We ran DFT (r2SCAN) on NaYMgWO6 (space group P21) and found that its elastic stiffness constant C44 is 81.6 GPa, its elastic stiffness constant C55 is 79.9 GPa, its elastic stiffness constant C66 is 79.4 GPa, its elastic stiffness constant C15 is 3.6 GPa, its elastic stiffness constant C25 is -1.3 GPa and its elastic stiffness constant C35 is 7.5 GPa.
We ran r2SCAN+rVV10 on a Cr2AlC (0001) [P63/mmc]/Ta2O5 (100) [C2/c] stack and found that its shortest interatomic distance across the interface is 1.97 Å and its interfacial dipole shift is 0.158 eV.
We ran r2SCAN+U on Rb4UBr7 (space group C2/m, #12) and found that its me* is 2.00 m0.
We ran r2SCAN+rVV10 on Sr2Mg2Sb3 (space group C2/m, #12) and found that its elastic stiffness constant C46 is -2.3 GPa.
We ran DFT (r2SCAN) on sulvanite-type Cu3TaS4 and found that its Bader volume averaged over Cu sites is 14.2 Å^3, its Bader volume averaged over Ta sites is 12.9 Å^3 and its Bader volume averaged over S sites is 27.6 Å^3.
When Zr6NiAs2 (space group P-62m, #189) is calculated with DFT (r2SCAN), the Bader volume averaged over Zr sites is 17.4 Å^3, the Bader volume averaged over Ni sites is 20.6 Å^3 and the Bader volume averaged over As sites is 25.2 Å^3.
When Ba2CdAsP (space group Cmc21, #36) is calculated with r2SCAN+rVV10 shifted to the HSE06 gap, the long-wavelength refractive index is 3.01, the electronic contribution to the dielectric constant is 9.05, the refractive index at a wavelength of 589 nm is 3.66, the static electronic birefringence is 0.034, the optical anisotropy Δn (589 nm) is 0.136 and the optical absorption edge at 1 μm⁻¹ (direct transitions only) is 1.42 eV.
We ran r2SCAN+SOC on cubic inverse perovskite Ca3GeO (remark: The undoped crystal's own electrons and holes change the coefficient by 10 μV/K or more up to 10¹⁹ per cm³ at 600 K and up to 10¹⁹ at 900 K, and the second set's often at heavier doping and lower temperature too. Those values hang on the gap, and on giving electrons and holes the same relaxation time. r2SCAN usually makes a gap too narrow. HSE06 gives these bands a gap of 0.44 eV) and found that its electrical conductivity per relaxation time σ/τ of the undoped material at 300 K is 0.035 ×10¹⁸ per Ω m s, its electrical conductivity per relaxation time σ/τ of the undoped material at 600 K is 0.58 ×10¹⁸ per Ω m s and its electrical conductivity per relaxation time σ/τ of the undoped material at 900 K is 2.0 ×10¹⁸ per Ω m s.
When YbNiIn2 (space group Cmcm, #63) is calculated with DFT (r2SCAN), the indium 5s occupation number per atom is 1.0, the centroid of the occupied In 5s PDOS (EF = 0) is -5.98 eV, the indium 5p occupation number per atom is 2.2 and the centroid of the occupied In 5p PDOS (EF = 0) is -2.89 eV.
We ran DFT (r2SCAN) on PuRu3B2 (space group P6/mmm, #191) and found that its Bader volume averaged over Pu sites is 18.3 Å^3, its Bader volume averaged over Ru sites is 14.9 Å^3 and its Bader volume averaged over B sites is 7.6 Å^3.
We ran DFT (r2SCAN) on BiGaSbO6 (space group P-31c, #163) and found that its R at λ = 450 nm is 17 %, its R at λ = 550 nm is 19 %, its R at λ = 633 nm is 16 % and its R at λ = 650 nm is 16 %.
When LaCoTeO6 (space group P312, #149) is calculated with r2SCAN+U, the largest squared electromechanical coupling factor for thickness-shear vibration is 3.1 %, the thin-film piezo coefficient e31f (max.) is 0.76 C/m2 and the highest piezoelectric harvester figure of merit is 4.7 GPa.